Calculated properties

| Formula | Symmetry | Theory | Result |
|---|---|---|---|
| B2 titanium nickelide | Pm-3m, cubic | MS0 | cell volume V (2 atoms) 26.50 Å³ |
| La2Pd2O5 | P4_2/m, tetragonal | DFT (r2SCAN) | unit cell volume 253.3 Å³; number of formula units Z 2 |
| Sr4Sn2Se9 | Pbam | r2SCAN+rVV10 | unit cell volume (60 atoms) 1664 Å³; volume per atom 27.73 Å³ |
| HfTi2S6 | C2/m, monoclinic | r2SCAN+D3(BJ) | unit cell volume 362.6 Å³; number of atoms in the cell 18; volume per atom 20.14 Å³ |
| Sn3Ge4Si3 | Cm, monoclinic | DFT-PBEsol | cell volume V 498.8 Å³; number of atoms in the cell 20; volume per atom 24.94 Å³ |
| K2CaZrS4 | P2/m | optB86b-vdW | conventional cell volume (Z = 1) 194.7 Å³; volume per atom 24.34 Å³ |
| gallium monosulfide | R-3m, rhombohedral | CHGNet 0.3.0+D3(BJ) (machine-learned potential) | cell volume V (hexagonal axes, Z = 6) 249.0 Å³ |
| MgPbP2 | I-42d | DFT-PBEsol | volume of the conventional unit cell 419.4 Å³; number of formula units Z 4 |
| W2Nb2Si7Ge | I4mm, tetragonal | hybrid DFT (HSE06) | conventional cell volume 337.9 Å³; number of atoms in the cell 24 |
| Sc3MgC | Pmmm | DFT (r2SCAN) | cell volume (Z = 1) 100.4 Å³; volume per atom 20.08 Å³ |
| Na2SrAsF | P4/mmm | PET-MAD-S 1.6 (machine-learned potential) | unit cell volume 104.5 Å³; number of formula units Z 1 |
| Ho2Zn(SO4)2(TeO3)2 | P-1 | DFT (r2SCAN) | conventional cell volume 282.2 Å³; number of atoms in the cell 21 |
| SnSiO4 | F-43m, cubic | MACE-MPA-0 (machine-learned potential) | unit cell volume (24 atoms) 550.2 Å³ |
| rhombohedral NdOF | R-3m | CHGNet 0.3.0 (machine-learned potential) | unit cell volume (hexagonal axes, 18 atoms) 274.0 Å³ |
| LiZnGe3N5 | P2_1, monoclinic | DFT (r2SCAN) | unit cell volume (20 atoms) 223.2 Å³; volume per atom 11.16 Å³ |
| PbSi4C3Ge2 | P3m1, trigonal | GFN1-xTB (tight binding) | cell volume 160.7 Å³; number of atoms in the cell 10; volume per atom 16.07 Å³ |